{"compound": "HfTiMn₂", "space_group": "Fm-3m", "method": "r2SCAN meta-GGA", "density [g/cm³]": 8.57, "energy above competing phases [meV/atom]": 101, "cohesive energy [eV/atom]": 4.42, "states at Fermi level [per eV per atom]": 1.35}
{"compound": "non-crystalline La-Al-O-N (cation ratio La:Al = 54:46, N/(N+O) = 0.28)", "method": "r2SCAN+rVV10", "remark": "a learned potential made the glass", "density [g/cm³]": 5.175, "Young's modulus [GPa]": 99.033, "mean coordination of the cations": 5.342, "mean bond length [Å]": 2.271, "formation energy [eV/atom]": -2.883}
{"compound": "V₂Ru₂Ge", "space_group": "R-3m", "method": "r2SCAN meta-GGA", "density [g/cm³]": 9.44, "energy above competing phases [meV/atom]": 6, "cohesive energy [eV/atom]": 5.58, "states at Fermi level [per eV per atom]": 0.44}
{"compound": "SrPt2Al3", "space_group": "C2/m", "method": "r2SCAN meta-GGA", "density [g/cm³]": 8.12, "energy above competing phases [meV/atom]": 43, "cohesive energy [eV/atom]": 4.95, "states at Fermi level [per eV per atom]": 0.33}
{"compound": "C₁₂H₁₆Cl₂AgN₄O₈", "space_group": "P-1", "method": "r2SCAN+D3(BJ)", "density [g/cm³]": 2.080, "mean distance to the nearest neighbour [Å]": 1.208, "lattice constant a [Å]": 7.721, "lattice constant b [Å]": 7.779, "lattice constant c [Å]": 7.801, "mean distance from the Ag site to its 4 nearest neighbours [Å]": 2.189}
{"compound": "strontium cyanamide", "space_group": "P6₃/mmc", "method": "r2SCAN meta-GGA", "density [g/cm³]": 3.08, "energy above competing phases [meV/atom]": -412, "cohesive energy [eV/atom]": 5.72}
{"compound": "antimony triselenide", "space_group": "Fdd2", "method": "HSE06 hybrid DFT", "density [g/cm³]": 5.088, "mean distance to the nearest neighbour [Å]": 2.657, "lattice constant a [Å]": 12.46, "lattice constant b [Å]": 13.29, "mean distance from the Se site to its first shell of neighbours [Å]": 3.097, "lab value": "Sb2Se3 (orthorhombic, Pnma): density 5.8 g/cm³"}
{"compound": "CaFeP₂O₇", "space_group": "P-1", "method": "r2SCAN+U", "density [g/cm³]": 3.53, "energy above competing phases [meV/atom]": -2}
{"compound": "Ti₂CoAg", "space_group": "I4/mmm", "method": "GGA-PBEsol", "density [g/cm³]": 7.424, "mean distance to the nearest neighbour [Å]": 2.572, "lattice constant a [Å]": 3.880, "lattice constant c [Å]": 15.60, "mean distance from the Ag site to its 4 nearest neighbours [Å]": 2.682}
{"compound": "ZnNi₂SeO₆", "space_group": "Cm", "method": "r2SCAN+U", "density [g/cm³]": 5.39}
{"compound": "γ-copper(II) molybdate", "space_group": "P-1", "method": "r2SCAN+U", "density [g/cm³]": 4.84, "energy above competing phases [meV/atom]": 17}
{"compound": "MnAlBO₅", "space_group": "P4/nmm", "method": "r2SCAN+U", "density [g/cm³]": 3.47, "energy above competing phases [meV/atom]": 296}
{"compound": "Zn₂Sn₃O₈", "space_group": "C2/m", "method": "r2SCAN meta-GGA", "remark": "elastically unstable", "density [g/cm³]": 6.35}
{"compound": "MgHfNi2", "space_group": "Fm-3m", "method": "r2SCAN meta-GGA", "density [g/cm³]": 9.078, "mean distance to the nearest neighbour [Å]": 2.669, "lattice constant a [Å]": 6.165, "mean distance from the Ni site to its 8 nearest neighbours [Å]": 2.669}
{"compound": "Ta4NbRe2Se2", "space_group": "I4/mmm", "method": "rev-vdW-DF2", "density [g/cm³]": 13.81, "energy above competing phases [meV/atom]": 180, "states at Fermi level [per eV per atom]": 0.79}
{"compound": "non-crystalline Ge–As–Te (14 at.% Ge, 31 at.% As and 55 at.% Te)", "method": "r2SCAN+rVV10", "remark": "a learned potential made the glass", "density [g/cm³]": 5.268, "Young's modulus [GPa]": 19.579, "mean coordination": 2.640, "mean bond length [Å]": 2.631, "formation energy [eV/atom]": 0.093}